Computed values

## Sc6TeO12 (R-3)
DFT-r2SCAN results
Sc c-axis RMS displacement at 298 K: 0.064 angstrom
rms vibrational amplitude of scandium in a direction perpendicular to c at 298 K: 0.068 angstrom
Te c-axis RMS displacement at 298 K: 0.049 angstrom
rms vibrational amplitude of tellurium in a direction perpendicular to c at 298 K: 0.049 angstrom
O c-axis RMS displacement at 298 K: 0.072 angstrom
rms vibrational amplitude of oxygen in a direction perpendicular to c at 298 K: 0.078 angstrom

## Mg2AlO5B (Pbam)
DFT-r2SCAN results
root-mean-square displacement of magnesium atoms along a at 298 K: 0.064 angstrom
square root of the b-axis mean-square displacement of Mg at 298 K: 0.063 angstrom
Mg c-axis RMS displacement at 298 K: 0.066 angstrom
root-mean-square displacement of aluminum atoms along a at 298 K: 0.055 angstrom
square root of the b-axis mean-square displacement of Al at 298 K: 0.065 angstrom
Al c-axis RMS displacement at 298 K: 0.058 angstrom

## Sc5RbTe8 (C2/m)
r2SCAN+rVV10 results
root-mean-square displacement of rubidium atoms along a at 298 K: 0.334 angstrom
square root of the b-axis mean-square displacement of Rb at 298 K: 0.175 angstrom
Rb c-axis RMS displacement at 298 K: 0.258 angstrom
root-mean-square displacement of scandium atoms along a at 298 K: 0.108 angstrom
square root of the b-axis mean-square displacement of Sc at 298 K: 0.102 angstrom
Sc c-axis RMS displacement at 298 K: 0.107 angstrom

## SnZnBaF6 (P3)
DFT-r2SCAN results
F c-axis RMS displacement at 298 K: 0.143 angstrom
rms vibrational amplitude of fluorine in a direction perpendicular to c at 298 K: 0.150 angstrom

## ZnPdO3 (R-3)
DFT-r2SCAN results
Zn c-axis RMS displacement at 298 K: 0.090 angstrom
rms vibrational amplitude of zinc in a direction perpendicular to c at 298 K: 0.077 angstrom
Pd c-axis RMS displacement at 298 K: 0.063 angstrom
rms vibrational amplitude of palladium in a direction perpendicular to c at 298 K: 0.056 angstrom
O c-axis RMS displacement at 298 K: 0.082 angstrom
rms vibrational amplitude of oxygen in a direction perpendicular to c at 298 K: 0.075 angstrom

## AgBi2O4 (P4/ncc)
DFT-r2SCAN results
Ag c-axis RMS displacement at 298 K: 0.095 angstrom
rms vibrational amplitude of silver in a direction perpendicular to c at 298 K: 0.100 angstrom
Bi c-axis RMS displacement at 298 K: 0.103 angstrom
rms vibrational amplitude of bismuth in a direction perpendicular to c at 298 K: 0.110 angstrom
O c-axis RMS displacement at 298 K: 0.116 angstrom
rms vibrational amplitude of oxygen in a direction perpendicular to c at 298 K: 0.118 angstrom

## SnCrPtO6 (P42nm)
DFT-r2SCAN results
O c-axis RMS displacement at 298 K: 0.061 angstrom
rms vibrational amplitude of oxygen in a direction perpendicular to c at 298 K: 0.076 angstrom

## HfScAgS4 (Imma)
DFT-r2SCAN results
root-mean-square displacement of silver atoms along a at 298 K: 0.118 angstrom
square root of the b-axis mean-square displacement of Ag at 298 K: 0.128 angstrom
Ag c-axis RMS displacement at 298 K: 0.120 angstrom
root-mean-square displacement of scandium atoms along a at 298 K: 0.104 angstrom
square root of the b-axis mean-square displacement of Sc at 298 K: 0.097 angstrom
Sc c-axis RMS displacement at 298 K: 0.099 angstrom

## MnZrB2O6 (R-3)
r2SCAN+U results
O c-axis RMS displacement at 298 K: 0.092 angstrom
rms vibrational amplitude of oxygen in a direction perpendicular to c at 298 K: 0.074 angstrom

## barium yttrium oxide (Pnma)
DFT-r2SCAN results
root-mean-square displacement of barium atoms along a at 298 K: 0.077 angstrom
square root of the b-axis mean-square displacement of Ba at 298 K: 0.077 angstrom
Ba c-axis RMS displacement at 298 K: 0.084 angstrom
root-mean-square displacement of yttrium atoms along a at 298 K: 0.068 angstrom
square root of the b-axis mean-square displacement of Y at 298 K: 0.063 angstrom
Y c-axis RMS displacement at 298 K: 0.066 angstrom

## Ba3MgPtO6 (R-3c)
DFT-r2SCAN results
O c-axis RMS displacement at 298 K: 0.085 angstrom
rms vibrational amplitude of oxygen in a direction perpendicular to c at 298 K: 0.087 angstrom

## marcasite-type RuP2 (Pnnm)
DFT-r2SCAN results
root-mean-square displacement of ruthenium atoms along a at 298 K: 0.048 angstrom
square root of the b-axis mean-square displacement of Ru at 298 K: 0.047 angstrom
Ru c-axis RMS displacement at 298 K: 0.045 angstrom
root-mean-square displacement of phosphorus atoms along a at 298 K: 0.054 angstrom
square root of the b-axis mean-square displacement of P at 298 K: 0.056 angstrom
P c-axis RMS displacement at 298 K: 0.062 angstrom

## RuSr3NaO6 (R-3c)
DFT-r2SCAN results
Na c-axis RMS displacement at 298 K: 0.076 angstrom
rms vibrational amplitude of sodium in a direction perpendicular to c at 298 K: 0.102 angstrom
Sr c-axis RMS displacement at 298 K: 0.077 angstrom
rms vibrational amplitude of strontium in a direction perpendicular to c at 298 K: 0.076 angstrom
Ru c-axis RMS displacement at 298 K: 0.058 angstrom
rms vibrational amplitude of ruthenium in a direction perpendicular to c at 298 K: 0.058 angstrom

## BeLuLa3S7 (P63)
DFT-r2SCAN results
S c-axis RMS displacement at 298 K: 0.096 angstrom
rms vibrational amplitude of sulfur in a direction perpendicular to c at 298 K: 0.095 angstrom

## fergusonite LuNbO4 (C2/c)
DFT-r2SCAN results
root-mean-square displacement of oxygen atoms along a at 298 K: 0.082 angstrom
square root of the b-axis mean-square displacement of O at 298 K: 0.080 angstrom
O c-axis RMS displacement at 298 K: 0.083 angstrom

## Ni4LaSi (Cmmm)
DFT-r2SCAN results
root-mean-square displacement of lanthanum atoms along a at 298 K: 0.073 angstrom
square root of the b-axis mean-square displacement of La at 298 K: 0.081 angstrom
La c-axis RMS displacement at 298 K: 0.082 angstrom
root-mean-square displacement of nickel atoms along a at 298 K: 0.086 angstrom
square root of the b-axis mean-square displacement of Ni at 298 K: 0.084 angstrom
Ni c-axis RMS displacement at 298 K: 0.071 angstrom

## GaMnYO5 (Pbam)
r2SCAN+U results
root-mean-square displacement of gallium atoms along a at 298 K: 0.059 angstrom
square root of the b-axis mean-square displacement of Ga at 298 K: 0.058 angstrom
Ga c-axis RMS displacement at 298 K: 0.056 angstrom
root-mean-square displacement of oxygen atoms along a at 298 K: 0.075 angstrom
square root of the b-axis mean-square displacement of O at 298 K: 0.071 angstrom
O c-axis RMS displacement at 298 K: 0.064 angstrom

## GdSr2O4 (Pbam)
DFT-r2SCAN results
root-mean-square displacement of oxygen atoms along a at 298 K: 0.086 angstrom
square root of the b-axis mean-square displacement of O at 298 K: 0.099 angstrom
O c-axis RMS displacement at 298 K: 0.088 angstrom

## Ge8Se7S (P-1)
r2SCAN+rVV10 results
root-mean-square displacement of germanium atoms along a at 298 K: 0.116 angstrom
square root of the b-axis mean-square displacement of Ge at 298 K: 0.116 angstrom
Ge c-axis RMS displacement at 298 K: 0.126 angstrom
root-mean-square displacement of selenium atoms along a at 298 K: 0.107 angstrom
square root of the b-axis mean-square displacement of Se at 298 K: 0.107 angstrom
Se c-axis RMS displacement at 298 K: 0.119 angstrom

## RhErSr3O6 (R-3c)
DFT-r2SCAN results
Sr c-axis RMS displacement at 298 K: 0.074 angstrom
rms vibrational amplitude of strontium in a direction perpendicular to c at 298 K: 0.074 angstrom
Er c-axis RMS displacement at 298 K: 0.057 angstrom
rms vibrational amplitude of erbium in a direction perpendicular to c at 298 K: 0.064 angstrom
Rh c-axis RMS displacement at 298 K: 0.051 angstrom
rms vibrational amplitude of rhodium in a direction perpendicular to c at 298 K: 0.057 angstrom

## MgCrVP2O8F2 (P-1)
r2SCAN+U results
root-mean-square displacement of oxygen atoms along a at 298 K: 0.086 angstrom
square root of the b-axis mean-square displacement of O at 298 K: 0.084 angstrom
O c-axis RMS displacement at 298 K: 0.099 angstrom
root-mean-square displacement of fluorine atoms along a at 298 K: 0.097 angstrom
square root of the b-axis mean-square displacement of F at 298 K: 0.085 angstrom
F c-axis RMS displacement at 298 K: 0.087 angstrom

## ordered Ge0.5Si0.5O2 (I-4)
DFT-r2SCAN results
Ge c-axis RMS displacement at 298 K: 0.088 angstrom
rms vibrational amplitude of germanium in a direction perpendicular to c at 298 K: 0.087 angstrom
Si c-axis RMS displacement at 298 K: 0.087 angstrom
rms vibrational amplitude of silicon in a direction perpendicular to c at 298 K: 0.088 angstrom
O c-axis RMS displacement at 298 K: 0.123 angstrom
rms vibrational amplitude of oxygen in a direction perpendicular to c at 298 K: 0.110 angstrom

## MgBa2B6O12 (R-3)
DFT-r2SCAN results
Ba c-axis RMS displacement at 298 K: 0.099 angstrom
rms vibrational amplitude of barium in a direction perpendicular to c at 298 K: 0.086 angstrom
Mg c-axis RMS displacement at 298 K: 0.094 angstrom
rms vibrational amplitude of magnesium in a direction perpendicular to c at 298 K: 0.082 angstrom
B c-axis RMS displacement at 298 K: 0.105 angstrom
rms vibrational amplitude of boron in a direction perpendicular to c at 298 K: 0.078 angstrom

## Ni3Li2AsO8 (R-3)
r2SCAN+U results
Li c-axis RMS displacement at 298 K: 0.097 angstrom
rms vibrational amplitude of lithium in a direction perpendicular to c at 298 K: 0.098 angstrom
Ni c-axis RMS displacement at 298 K: 0.057 angstrom
rms vibrational amplitude of nickel in a direction perpendicular to c at 298 K: 0.058 angstrom
As c-axis RMS displacement at 298 K: 0.049 angstrom
rms vibrational amplitude of arsenic in a direction perpendicular to c at 298 K: 0.059 angstrom